cesium bismuth selenide Cs₃BiSe₃ [P2₁3, cubic]; r2SCAN+rVV10; vibrational free energy at 50 K 12 meV per atom; vibrational free energy at 100 K 1 meV per atom; vibrational free energy at 200 K -37 meV per atom; vibrational free energy at 298 K -87 meV per atom; vibrational free energy at 600 K -285 meV per atom; vibrational free energy at 1000 K -607 meV per atom
Co₄(C₂O₄)(PO₄)₂·2H₂O [P2₁/c, monoclinic]; r2SCAN+U+rVV10; average Bader charge of Co 1.46 e; average Bader charge of H 0.65 e; average Bader charge of C 1.76 e; average Bader charge of P 3.86 e; average Bader charge of O -1.41 e
niobium titanium ruthenium carbide NbTiRuC [P6̄m2, hexagonal]; r2SCAN+SOC; calculated band-gap energy 0.00 eV
Ti6C5 [C2/m], dilute Rh solute; DFT-r2SCAN; enthalpy of solution of Rh 1.61 eV; Rh dissolution enthalpy under solute-saturated conditions 2.33 eV; V(cell with one Rh solute) − V(pristine cell) -1.4 Å3
LaMgB5O10 [P21/c]; DFT-HSE06; thermal-conductivity-weighted median phonon mean free path at 300 K from HSE06 BTE calculations 34.7 nm; HSE06-BTE ratio of four-phonon to total scattering for heat-conducting modes at T = 300 K 5.1 %
lithium magnesium aluminum fluoride LiMgAlF₆ [P321, trigonal]; DFT-r2SCAN; maximum e33 over all directions 0.02 C/m²; piezoelectric coefficient d33 maximized over crystal orientation 0.4 pC/N; max. shear d coefficient 2.3 pC/N; magnitude of dh 0.0 pC/N; maximum longitudinal piezoelectric voltage coefficient 8.0 mV m/N; highest thickness coupling coefficient k_t² 0.0 %
Y2Rh2Si [C2/c]; DFT-r2SCAN; bulk elastic modulus 114 GPa
PbS(110) covered by Ca₂SiO₄(100); r2SCAN+rVV10; work of separation 0.758 J/m2; minimum atom–atom distance between film and substrate 2.35 Å; interface dipole (ID) -2.28 eV
C2H6Te2 [C2/c]; r2SCAN+SOC; spin-splitting energy ΔE (VB) 0.00 meV; linear spin-splitting coefficient for holes 0.00 eV Å; spin splitting ΔCB 0.00 meV; spin-splitting coefficient α for conduction electrons 0.00 eV Å
CsTlTcF6 [P42nm]; DFT-r2SCAN; net spin moment 0.33 μ_B/atom
half-Heusler YPtSb (100) surface; DFT-r2SCAN; specific surface energy 1.20 J/m2
Ca-Au-In compound Ca₃Au₂In₉ [Immm, orthorhombic]; DFT-r2SCAN; lightness (L*) 85; CIE a* 0.00; CIELAB b* -1; CIELAB chroma C* 1
TiNF [Pmmn, orthorhombic]; r2SCAN+rVV10; formation energy relative to the convex hull 60 meV per atom; cohesive energy 6.05 eV per atom; ρ 3.94 g/cc
B₂Al₃P₂As₃ [R3m, rhombohedral]; PET-MAD-S 1.6 (machine-learned potential); bulk elastic modulus 91 GPa
Ga₂AlN₂As [P3m1, trigonal], cell parameters taken from Ga₂AlN₂P; DFT-PBEsol; min. optical phonon freq. at Γ (imag. as negative) 58.45 cm⁻¹
Ni-Pd compound NiPd₃ [P6₃/mmc, hexagonal]; r2SCAN+SOC; magnetocrystalline anisotropy coefficient 0.63 MJ/m³; magnetocrystalline anisotropy (MCA) 0.22 meV per magnetic atom; μ₀H_K 3.8 T; magnetic hardness parameter κ 2.16; theoretical (BH)_max 34 kJ/m³; spin magnetization 0.41 T
Ni-Pd-Al compound NiPdAl₃ [P3m1, trigonal]; DFT-r2SCAN; ΔEf -0.70 eV per atom
Zr₄AsTe₅ [C2/m, monoclinic]; r2SCAN+rVV10; elastic stiffness C44 45.4 GPa; elastic stiffness C55 31.0 GPa; elastic stiffness C66 32.9 GPa; elastic stiffness C15 7.4 GPa; elastic stiffness C25 -7.6 GPa; elastic stiffness C35 -7.4 GPa
β-Al₀.₇₅Ga₁.₂₅O₃/β-Al₁.₂₅Ga₀.₇₅O₃ heterostructure, (001) orientation, at the in-plane lattice constant of β-AlGaO₃; a dielectric-dependent hybrid+SOC; Ec(β-Al₁.₂₅Ga₀.₇₅O₃) - Ec(β-Al₀.₇₅Ga₁.₂₅O₃) 0.499 eV; calculated bandgap of β-Al₀.₇₅Ga₁.₂₅O₃ 5.994 eV; calculated bandgap of β-Al₁.₂₅Ga₀.₇₅O₃ 6.644 eV
chalcopyrite CuGaS2 [I-42d]; DFT-r2SCAN; r2SCAN electron-phonon coupling constant λ at a doping of 0.1 holes per atom 0.20; Allen–Dynes log-average phonon frequency (0.1 holes/atom, r2SCAN) 16.0 meV; Tc (anisotropic, r2SCAN, 0.1 holes/atom) 0.0 K; SC transition temperature (r2SCAN, hole-doped, 0.1 h⁺/atom) 0.0 K
silver bromide AgBr₂ [C2/m, monoclinic]; r2SCAN+rVV10; bulk elastic modulus 24 GPa
Ir-Al compound IrAl₅ [I4/mcm, tetragonal]; DFT-r2SCAN; ΔEf -0.50 eV per atom
cobalt ruthenium fluoride CoRuF₅ [C2/c, monoclinic]; r2SCAN+U; volume per atom 13.0 Å³/atom
gold aluminum selenide AuAlSe₂ [Ibam, orthorhombic]; r2SCAN+rVV10; ⟨V_Bader⟩(Au) 25.8 Å3; ⟨V_Bader⟩(Al) 6.2 Å3; ⟨V_Bader⟩(Se) 32.0 Å3